Calculated properties

Q: What does r2SCAN+rVV10 give for ZnGaAsS (space group R3m)?
A: The net moment is 0.00 μB per atom.

Task: estimate the r²SCAN result for HgCu4Gd (space group F-43m, No. 216).
Answer: volume 15.4 Å³ per atom

Q: What does r²SCAN give for Sn4Mg7Ca3 (space group C2/m, No. 12)?
A: The absorption of a small sphere in water (400 to 700 nm) is 12 μm²/μm³ and the absorption of a small sphere in water (700 to 1350 nm) is 4.1 μm²/μm³.

Task: estimate the r²SCAN result for beta-MnSe.
Answer: distance to the next valence band of its spin 0.00 eV